Within r2SCAN+D3(BJ), La₂InSi (P4/mmm) is found to have a conventional cell volume (Z = 1) of 109.6 Å³.